Crystal	Symmetry	Case	Functional	Remark	Defect formation energy with EF halfway between the VBM and CBM [eV]
ZnRhF5	C2/c	Dy on Zn's site, in the growth that favours it most	r²SCAN with HSE06 band edges	further charges may be stable	0.48
Cu₂HgGeSeS₃	Cm	Li-for-Hg substitution, at the defect's most favorable μ limit	r²SCAN with HSE06 band edges	-	0.22
3R-MoSe₂	-	antisite Se on the Mo sublattice, at the defect's most favorable μ limit	r²SCAN+rVV10 with HSE06 band edges	-	2.79
AgCdAlTe₃	Cm	Cd vacancy, at the defect's most favorable μ limit	r²SCAN+rVV10 with HSE06 band edges	further charges may be stable	0.31
ThNBr	P4/nmm	N on Br's site, in the growth that favours it most	r²SCAN+rVV10 with HSE06 band edges	further charges may be stable	2.68
MgZn₄S₅	P3m1	Al-for-Mg substitution, Wyckoff 1a (0, 0, 0.2), at the chemical potential limit that most favors the defect	r²SCAN with HSE06 band edges	-	-0.53
CuBSe₂	Pna2₁	N-for-Se substitution, Wyckoff 4a (0.06, 0.6, 0.66), at the chemical potential limit that most favors the defect	r²SCAN with HSE06 band edges	-	1.91
SiB₃	Imma	Al-for-Si substitution, 8h site at (0, 0.15, 0.0), under the most favorable growth conditions for the defect	r²SCAN with HSE06 band edges	further charges may be stable	1.23